With DFT (r2SCAN), we obtain for Fe2TaAl (P4/mmm, no. 123) a volume of 13 Å³/atom.

Calculations on Sc2PtGa3 (Fmmm, no. 69) with DFT (r2SCAN) yield an interband ε2 (3 eV) of 16 and an interband ε2 (5 eV) of 11.

With r2SCAN+rVV10, we obtain for Na3AgNp2Te6 (C2/m, no. 12) a band centre from the valence band top (filled shells, Te 5s) of -10.24 eV, an electrons per atom (filled shells, Te 5p) of 4.6 and a band centre from the valence band top (filled shells, Te 5p) of -1.80 eV.

Calculations on a neutral vacancy on the Co sublattice in Zr2CoNi9 (P4/mmm, no. 123) (periodic cell with 48 atoms) with DFT (PBEsol) yield a density of states within about 0.4 eV of the Fermi level of 0.781 states/eV per atom, a spin polarisation near the Fermi level of -50.31 %, a net spin moment of the cell of 14.04 μB and a largest spin moment on one atom of 2.037 μB.

With DFT (r2SCAN), we obtain for Ca2Ga2Ge (C2/m, no. 12) an interband ε2 (3 eV) of 16 and an interband ε2 (5 eV) of 5.5.

With r2SCAN+rVV10, we obtain for GaHTe (Cm, no. 8) a formation energy of -0.3 eV/atom.

Calculations on A-site-ordered perovskite YCu3Mn4O12 with r2SCAN+U (remark: without scattering by electrons or spins; metallic, and in good metals electrons carry most of the heat; the lattice part leaves out scattering by electrons, so may be too high) yield a lattice thermal conductivity along a at 300 K by the Boltzmann equation in r2SCAN+U of 10.24 W/(m K), a lattice thermal conductivity along b at 300 K by the Boltzmann equation in r2SCAN+U of 10.24 W/(m K), a lattice thermal conductivity along c at 300 K by the Boltzmann equation in r2SCAN+U of 10.24 W/(m K), a lattice thermal conductivity in its best direction at 300 K by the Boltzmann equation in r2SCAN+U of 10.24 W/(m K) and a mean lattice thermal conductivity with one isotope of each element at 300 K by the Boltzmann equation in r2SCAN+U of 10.31 W/(m K).

With DFT (r2SCAN), we obtain for Sc3Hf3TiN8 (R-3m, no. 166) a colour CIELAB (L*) of 56, a colour CIELAB (a*) of -3, a colour CIELAB (b*) of -16 and a colour CIELAB (C*) of 16.

With DFT (r2SCAN), we obtain for ScPdAgIn (F-43m, no. 216) an absorption of a small sphere in water (400 to 700 nm) of 21 μm²/μm³ and an absorption of a small sphere in water (700 to 1350 nm) of 5.7 μm²/μm³.

Calculations on ZnGaAlS4 (I-4, no. 82) (at 0.5 GPa) with DFT-LDA yield a mean electron effective mass of 0.28 m_e.

With DFT (r2SCAN), we obtain for Ba24Ge7O36(CO4) (I-4m2, no. 119) a net magnetic moment of 0.0 μB/atom.

Calculations on Sr2IrZn7 (P-4m2, no. 115) with DFT (r2SCAN) yield a nearest neighbours (Ir–Zn) of 2.53 Å, a nearest neighbours (Zn–Zn) of 2.53 Å and a nearest neighbours (Sr–Zn) of 3.24 Å.

Calculations on NiAs-type titanium monoantimonide with DFT (r2SCAN) yield a compliances at 0 K (S11 + S12) of 10.7 1/TPa, a compliances at 0 K (S13) of -6.55 1/TPa and a compliances at 0 K (S33) of 15.9 1/TPa.

With r2SCAN+rVV10, we obtain for amorphous Sb34Se66 a density of 5.16 g/cm³.

Calculations on CaCu8Zn4 (I4/mmm, no. 139) with DFT (r2SCAN) yield a formation energy of -0.1 eV/atom.

With MACE-MPA-0 (machine-learned potential), we obtain for LaIrSbO6 (P312, no. 149) (biaxially strained by -4.5% in the (0001) plane) a volume of 14 Å³/atom.

With DFT (r2SCAN), we obtain for zirconium(IV) oxide (Pnma, no. 62) a vibrational free energy (50 K) of 71 meV/atom, a vibrational free energy (100 K) of 70 meV/atom, a vibrational free energy (200 K) of 63 meV/atom, a vibrational free energy (298 K) of 49 meV/atom, a vibrational free energy (600 K) of -29 meV/atom and a vibrational free energy (1000 K) of -187 meV/atom.

Calculations on lanthanum silver oxysulfide (P4/nmm, no. 129) with hybrid DFT (HSE06) yield a calculated smallest direct gap of 2.355 eV.

Calculations on Rb2SnO2 (P212121) with DFT (r2SCAN) yield a vibrational free energy (50 K) of 35 meV/atom, a vibrational free energy (100 K) of 29 meV/atom, a vibrational free energy (200 K) of 6 meV/atom, a vibrational free energy (298 K) of -28 meV/atom, a vibrational free energy (600 K) of -171 meV/atom and a vibrational free energy (1000 K) of -420 meV/atom.

With r2SCAN+rVV10, we obtain for Cu3Sn(021) [Pmmn]/Li3As(0001) [P63/mmc] (remark: this method failed a lab check: work of separation) a work of separation of 0.922 J/m².

With MACE-MPA-0 (machine-learned potential), we obtain for HgCd3Se2Te2 (R3m) a bulk modulus of 36 GPa.

Calculations on a substitutional Li impurity at the Al site complexed with a substitutional Sc impurity at the Al site in wurtzite aluminium nitride (P63mc, no. 186) with hybrid DFT (HSE06) (remark: another spin is within 0.1 eV) yield a net spin moment (charge +1) of 3 μB.

With DFT (r2SCAN), we obtain for EuCuAs (P63/mmc) (remark: metallic, and in good metals electrons carry most of the heat) a bulk over shear modulus of 1.45, a longitudinal sound speed of 4.18 km/s, a transverse sound speed of 2.51 km/s, a mean sound speed of 2.77 km/s, a Debye temperature of 299 K and a minimum lattice thermal conductivity of 0.67 W/(m K).

Calculations on L12 ZrRh3 (Pm-3m, no. 221) with DFT-LDA yield a density of states within about 0.2 eV of the Fermi level of 0.865 states/eV per atom and a mean Fermi velocity of 4.479 10⁵ m/s.

Calculations on VCuAu2 (I-4m2) with MACE-MPA-0 (machine-learned potential) (remark: not the ground state) yield a lowest optical phonon at the zone centre (negative if imaginary) of 105.3 cm⁻¹.

Calculations on MgAg6 (R-3m, no. 166) with DFT (r2SCAN) yield a reflectance (450 nm) of 91 %, a reflectance (550 nm) of 96 %, a reflectance (633 nm) of 96 % and a reflectance (650 nm) of 96 %.

With r2SCAN+U and HSE06, we obtain for Ti2VO4 (Fdd2, no. 43) an elastic constant (C44) of 79.9 GPa, an elastic constant (C55) of 96.4 GPa and an elastic constant (C66) of 98.9 GPa.

With DFT (r2SCAN), we obtain for ordered CaMg0.5Zn1.5Ga2 (P-4m2, no. 115) a colour CIELAB (L*) of 81, a colour CIELAB (a*) of 1, a colour CIELAB (b*) of 1 and a colour CIELAB (C*) of 2.

With r2SCANh, we obtain for La8Ga16O35Se (C2/m) a calculated band gap of 3.6 eV.

With DFT (r2SCAN), we obtain for Sr2CuAsN (P21/m, no. 11) a states at the Fermi level of 0.41 per eV per atom.

With r2SCAN+DMFT on the frontier bands at 600 K, paramagnetic, we obtain for AcVO3 (Imma, no. 74) (bands: r2scan, kelvin: 600) a gap of the paramagnet by DMFT on the frontier bands of 1.3 eV and a lasting local moment by DMFT on the frontier bands of 2 μB.

With r2SCAN and r2SCAN+rVV10, we obtain for Tl4GeS4 (Cc, no. 9) (remark: signs depend on the cell's orientation) a Pockels coefficient (r11) of -11.7 pm/V, a Pockels coefficient (r42) of -3.52 pm/V, a Pockels coefficient (r31) of -3.18 pm/V, a Pockels coefficient (r51) of -2.73 pm/V, a Pockels coefficient (r33) of 2.41 pm/V and a Pockels coefficient (r13) of -2.17 pm/V.